DFT results

Compound & Space group & Case & Theory & Remark & Result \\
\hline
InGaThBr$_{6}$ & P-31c, #163 & - & r2SCAN+rVV10 & - & EFG V$_{zz}$ (In) 1.35 ×10²¹ V/m²; EFG asymmetry parameter η at the In site 0.00; In quadrupolar coupling constant C$_{Q}$ (absolute value) 25.3 MHz; max. NQR freq. (In) 4.21 MHz; EFG V$_{zz}$ (Ga) 0.47 ×10²¹ V/m²; EFG asymmetry parameter η at the Ga site 0.00 \\
InAlAs$_{2}$ & R3m, #160 & Fe$_{In}$ defect, in the growth environment that most promotes this defect & r2SCAN+rVV10 with HSE06 band edges & - & defect formation energy of the +2 charge state for E$_{F}$ at the valence band edge 1.64 eV; defect formation energy of the +1 charge state for E$_{F}$ at the valence band edge 1.04 eV; defect formation energy of the 0 charge state for E$_{F}$ at the valence band edge 0.91 eV; defect formation energy of the -1 charge state for E$_{F}$ at the valence band edge 1.73 eV; defect formation energy of the -2 charge state for E$_{F}$ at the valence band edge 3.55 eV \\
MgAu2Sn & Cmcm & 119Sn Mössbauer spectrum & r2SCAN meta-GGA & - & Sn isomer shift δ (vs. CaSnO$_{3}$ or SnO$_{2}$) 2.47 mm/s; Sn Mössbauer ΔE$_{Q}$ -0.65 mm/s; EFG V$_{zz}$ (Sn) 7.23 ×10²¹ V/m²; EFG asymmetry parameter η at the Sn site 0.70 \\
FeCuSi & P6$_{3}$/mmc, #194 & - & DFT-LDA & not the ground state & calculated E$_{g}$ 0.00 eV \\
BaAg$_{8}$Al$_{4}$ & I4/mmm, #139 & - & r2SCAN meta-GGA & - & unscreened Drude plasma energy 5.01 eV; lowest unscreened intraband plasma energy over electric-field directions 4.74 eV; lowest plasmon energy 8.49 eV; plasmonic FOM (−Re ε/Im ε) at 633 nm 0.70; solar absorptivity of the opaque material 31 %; visible light transmittance of a 10 nm film 27 % \\
Cu$_{2}$ZnSnS$_{2}$Te$_{2}$ & Fmm2, #42 & at 4 GPa & DFT (PBEsol) & - & wavenumber of the lowest-lying optical phonon at the Brillouin zone centre (negative if imaginary) 41.60 cm-1 \\
KCoS$_{2}$ & P-3m1, #164 & - & r2SCAN meta-GGA & - & electron DOS effective mass 2.8 m_e; N$_{C}$ (300 K) 1.2e+20 cm⁻³; splitting between the lowest and second-lowest conduction bands 0.37 eV; hole effective mass m$_{p}$* 2.7 m_e; effective hole mass for density of states calculations 8.6 m_e; effective density of states in the valence band at 300 K 6.3e+20 cm⁻³ \\
melt-quenched amorphous Si$_{0.6}$B$_{0.4}$O$_{0.75}$N$_{0.7}$ & - & - & r2SCAN+rVV10 & a learned potential made the glass & mean Born effective charge (BEC) on boron atoms 2.11 e; mean Born effective charge (BEC) on nitrogen atoms -2.06 e; mean Born effective charge (BEC) on oxygen atoms -1.78 e; mean Born effective charge (BEC) on silicon atoms 3.24 e \\
Mg$_{8}$InGa$_{2}$ & C2/m, #12 & - & r2SCAN meta-GGA & - & ΔE$_{f}$ -0.10 eV/atom \\
CaNb$_{4}$O$_{11}$ & P6$_{3}$22, #182 & - & r2SCAN meta-GGA & - & mean LO phonon frequency ω$_{LO}$ 81 meV \\
PaC & P6$_{3}$/mmc, #194 & - & r2SCAN meta-GGA & - & total magnetic moment per atom 0.00 μB per atom \\
tin monosulfide (100) on magnesium oxide (100) & - & - & r2SCAN+rVV10 with HSE06 band edges & - & valence band offset ΔE$_{v}$ (positive if lower in MgO) 1.79 eV; conduction band offset ΔE$_{c}$ (positive if lower in MgO) -3.67 eV \\
Mg2ZrSnO6 & R3 & holes & r2SCAN + SOC & The holes are so heavy that they may hop rather than move in bands, which the calculation assumes & absolute Seebeck coefficient S(T = 900 K) at doping level N = 1e+18 cm⁻³ 919 uV/K; absolute Seebeck coefficient S(T = 900 K) at doping level N = 1e+19 cm⁻³ 721 uV/K; absolute Seebeck coefficient S(T = 900 K) at doping level N = 1e+20 cm⁻³ 523 uV/K; absolute Seebeck coefficient S(T = 900 K) at doping level N = 1e+21 cm⁻³ 324 uV/K \\
GeIrS & P2$_{1}$/c, #14 & at a temperature of 300 K & r2SCAN meta-GGA & - & κ$_{L}$ ∥ a (within one 100 nm grain) 8.1 W/mK; phonon thermal conductivity in the b direction inside one 100 nm grain 11 W/mK; lattice thermal conductivity along the c axis within a single 100 nm grain 9.8 W/mK \\
AgTeF$_{6}$ & P-31c, #163 & - & r2SCAN meta-GGA & - & total magnetic moment per atom 0.00 μB per atom \\
TiRhSi & Pnma, #62 & - & mBEEF & - & N(E) within ~0.4 eV of E$_{F}$ 0.684 states/eV per atom \\